First-principles data

CaCu4Ge (F-43m) by DFT-r2SCAN → energy of formation -0.1 eV per atom
Y3MoB7 (Cmcm) by DFT-r2SCAN → permittivity at 633 nm (ε1) 9.1, permittivity at 633 nm (ε2) 14
BaAu2Te2 (I41/amd) by HSE06 + spin-orbit coupling → undoped conductivity over relaxation time (a, 900 K) 0.00020 ×10¹⁸ per Ω m s, undoped conductivity over relaxation time (c, 900 K) 0.00025 ×10¹⁸ per Ω m s
Mg2AlVO6 (R3) by DFT-r2SCAN → electron Frohlich coupling 5.16, hole Frohlich coupling 2.92, hole polaron binding 264 meV, hole polaron mass 3.9 m_e, mean longitudinal polar phonon 87 meV
tetragonal Bi2O2Se (101) on trigonal SnSe2 (0001) by r²SCAN+rVV10 with HSE06 band edges → valence offset (film less substrate) 0.73 eV
Nd5Fe2B6 (R-3m) by DFT-r2SCAN → shear modulus 60.7 GPa, Young's modulus 144 GPa, Poisson ratio 0.19, density 6.96 g/cm³, hydrostatic bulk modulus 68.7 GPa, universal anisotropy index 1.3
Zr3NbMg2C2 (P3m1) by DFT-r2SCAN → energy of formation -0.5 eV per atom
C15H10ClNO4S (P-1) by r²SCAN+rVV10 → electron density of states mass 2.9 m_e, effective density of conduction states at 300 K 1.2e+20 per cm³, distance to the next conduction band 0.05 eV, hole mass 13 m_e, hole density of states mass 9.3 m_e, effective density of valence states at 300 K 7.1e+20 per cm³
film of hexagonal Ta2AlC (0001) on tetragonal AgGaSe2 (103) by r²SCAN+rVV10 (remark: this method failed a lab check: work of separation) → work of separation 2.83 J/m²
HfZrN(11-20) surface (P3m1), 8.1 Å thick film by mBEEF → density of states within about 0.2 eV of the Fermi level 0.635 states/eV per atom
SiP2O7 (P63/m), Cl dopant on an O site, 12i site at (0.06, 0.33, 0.09), under the growth conditions most favorable for the defect by r²SCAN with HSE06 band edges → formation energy with Fermi level at valence band top (charge +1) -1.55 eV, formation energy with Fermi level at valence band top (charge 0) 3.80 eV, formation energy with Fermi level at valence band top (charge -1) 8.06 eV
RbLaMnWO6 (P21) by r²SCAN+U → net moment 0.0 μB per atom